First-principles data

| Compound | Symmetry | Method | Result |
|---|---|---|---|
| MgSnP2O7 | P-1 | r2SCAN + SOC | valence-band spin-splitting energy 0.00 meV; linear-in-k valence-band spin-splitting parameter 0.00 eV Å; spin-orbit-induced spin splitting in the conduction band 0.00 meV; spin-splitting coefficient α_CB 0.00 eV Å |
| K₂CdZr(C₂O₄)₄·8H₂O | I-4 | r2SCAN + SOC | valence-band spin-splitting energy 0.00 meV; spin-orbit-induced spin splitting in the conduction band 0.00 meV |
| Tl₂RbClF₂ | P2₁/m | r2SCAN + SOC | valence-band spin-splitting energy 0.00 meV; linear-in-k valence-band spin-splitting parameter 0.00 eV Å; spin-orbit-induced spin splitting in the conduction band 0.00 meV; spin-splitting coefficient α_CB 0.00 eV Å |
| AgGeCl₃ | R3c | r2SCAN + SOC | valence-band spin-splitting energy 0.00 meV; spin-orbit-induced spin splitting in the conduction band 17 meV |
| PdRb₂I₂Cl₄ | I4/mmm | r2SCAN + SOC | valence-band spin-splitting energy 0.00 meV; linear-in-k valence-band spin-splitting parameter 0.00 eV Å; spin-orbit-induced spin splitting in the conduction band 0.00 meV; spin-splitting coefficient α_CB 0.00 eV Å |
| BaTi₄P₆O₂₄ | R-3 | r2SCAN + SOC | valence-band spin-splitting energy 0.00 meV; linear-in-k valence-band spin-splitting parameter 0.00 eV Å; spin-orbit-induced spin splitting in the conduction band 0.00 meV; spin-splitting coefficient α_CB 0.00 eV Å |
| titanium iron arsenide Ti₂Fe₃As₂ | R3m | r2SCAN + SOC | valence-band spin-splitting energy 0.00 meV; spin-orbit-induced spin splitting in the conduction band 9 meV |
| copper tantalum vanadium sulfide Cu₆TaVS₈ | P-4m2 | r2SCAN + SOC | valence-band spin-splitting energy 0.00 meV; spin-orbit-induced spin splitting in the conduction band 0.00 meV |
| Rb₄Br₃Cl | Pm-3m | r2SCAN + SOC | valence-band spin-splitting energy 0.00 meV; linear-in-k valence-band spin-splitting parameter 0.00 eV Å; spin-orbit-induced spin splitting in the conduction band 0.00 meV; spin-splitting coefficient α_CB 0.00 eV Å |
| InAsSe3S | P1 | r2SCAN + SOC | valence-band spin-splitting energy 19 meV; linear-in-k valence-band spin-splitting parameter 0.33 eV Å; spin-orbit-induced spin splitting in the conduction band 0.00 meV; spin-splitting coefficient α_CB 0.08 eV Å |
| rubidium thallium magnesium chloride Rb₃Tl₃MgCl₈ | R-3m | r2SCAN + SOC | valence-band spin-splitting energy 0.00 meV; linear-in-k valence-band spin-splitting parameter 0.00 eV Å; spin-orbit-induced spin splitting in the conduction band 0.00 meV; spin-splitting coefficient α_CB 0.00 eV Å |
| LaSrO₂At | P2₁/m | r2SCAN + SOC | valence-band spin-splitting energy 0.00 meV; linear-in-k valence-band spin-splitting parameter 0.00 eV Å; spin-orbit-induced spin splitting in the conduction band 0.00 meV; spin-splitting coefficient α_CB 0.00 eV Å |
| sodium thallium protactinium telluride NaTl₂PaTe₄ | P2/m | r2SCAN + SOC | valence-band spin-splitting energy 0.00 meV; linear-in-k valence-band spin-splitting parameter 0.00 eV Å; spin-orbit-induced spin splitting in the conduction band 0.00 meV; spin-splitting coefficient α_CB 0.00 eV Å |
| barium chromium oxide Ba₃CrO₆ | Cmc2₁ | r2SCAN + SOC | valence-band spin-splitting energy 0.00 meV; spin-orbit-induced spin splitting in the conduction band 0.00 meV |
| AgSb2 | P21/c | r2SCAN + SOC | valence-band spin-splitting energy 0.00 meV; linear-in-k valence-band spin-splitting parameter 0.00 eV Å; spin-orbit-induced spin splitting in the conduction band 0.00 meV; spin-splitting coefficient α_CB 0.00 eV Å |
| MoW₃Se₄S₄ | P3m1 | r2SCAN + SOC | valence-band spin-splitting energy 5 meV; spin-orbit-induced spin splitting in the conduction band 3 meV |